DFT results

Compound  Space group  Theory  Theoretical band gap Eg [eV]
BaRu2Sn2  I4/mmm  r2SCAN+rVV10  0.00
YRhB4  Pbam  r2SCAN meta-GGA  0.00